Compound	Symmetry	experimental value	Theory	Result
BaTiO3	P21/m	-	DFT-r2SCAN	phonon cutoff frequency 866 cm⁻¹; frequency of the highest longitudinal optical (LO) mode at the Γ point 866 cm⁻¹; mean vibrational frequency 333 cm⁻¹; θD (from mean phonon frequency) 640 K; largest gap in the vibrational density of states (VDOS) 40 cm⁻¹; vibrational zero-point energy 62.0 meV per atom
ScZr₃	P6₃/mmc, no. 194	-	DFT-r2SCAN	free-carrier plasma energy without interband screening 3.17 eV; minimum unscreened plasma energy over polarizations 3.10 eV; lowest plasmon energy 9.17 eV; fraction of incident sunlight absorbed by an opaque specimen 39 %; visible light transmission (VLT) through a 10 nm film 17 %; bandwidth of hyperbolic dispersion 0.00 eV
PdGe in contact with AlN(0001)	-	-	DFT-r2SCAN	areal energy density of the interface 2.00 J/m2
Ba₃Pt₂ZrO₉	P6₃/mmc, no. 194	-	DFT-r2SCAN	high-frequency dielectric constant 5.16; ε0 − ε∞ 15.3; optical refractive index 2.27; birefringence δ 0.187; sub-bandgap reflectance 0.151; electronic polarizability 29.8 Å³ per formula unit
BaMn₂Si₂O₇	C2/c, no. 15	-	r2SCAN+U shifted to the HSE06 gap	refractive index for 589 nm light polarised at an angle of 5° to the a-axis 1.72; b-axis refractive index at 589 nm 1.73; n (λ = 589 nm, E nearly ⊥ ab) 1.74
NiPd₄AlAs	P4/mmm, no. 123	-	DFT-r2SCAN	bandwidth of hyperbolic dispersion 0.00 eV; absorptive part ε2 of the interband dielectric function averaged from 800 to 2500 nm 54
CuNbO₃	P2₁/c, no. 14	-	HSE06 with spin–orbit coupling	intrinsic σ/τ along the most conductive axis at 900 K 0.00027 ×10¹⁸ per Ω m s; second-largest principal value of intrinsic σ/τ at 900 K 0.00026 ×10¹⁸ per Ω m s; undoped σ/τ along the least conducting axis at 900 K 0.00012 ×10¹⁸ per Ω m s
ZrNb2C3	C2/m	-	linear response in r2SCAN	electron-phonon interaction constant λ 0.72
hexagonal Mn5Si3	P63/mcm	formation enthalpy -48 kcal/mol (D88, 298 K)	LAK	E_form -0.2 eV/atom
SrGaPO	P63mc	-	DFT-r2SCAN	ν of the strongest IR band 306 cm⁻¹; intensity of the strongest infrared line 1036 km/mol; IR intensity summed over all modes 2309 km/mol; highest LO frequency of the IR-active modes 656 cm⁻¹
Na₃MnNp₃S₈	R3̄m, no. 166	-	DFT-r2SCAN	E_form -1.7 eV/atom
(100) Mn₂Co₃Si surface	Cmmm, no. 65	-	DFT-r2SCAN	WF 4.5 eV
C₉H₁₁BrN₂O₄	P2₁, no. 4	-	r2SCAN+rVV10	energy above the convex hull 298 meV per atom; cohesive energy 4.66 eV/atom; mass density 1.77 g/cm³
La3CoIn	C2/m	-	DFT-r2SCAN	average QTAIM charge of La 0.98 e; average QTAIM charge of Co -1.52 e; average QTAIM charge of In -1.41 e
Sr₃LaMn₄O₁₂	Im3̄m, no. 229	-	DFT-HSE06	largest unsigned sphere-projected magnetic moment among manganese sites 2.84 Bohr magnetons
Mo₃Si₄	I4/mmm, no. 139	-	r2SCAN, from the Fermi surface	average Drude plasma frequency 2.34 eV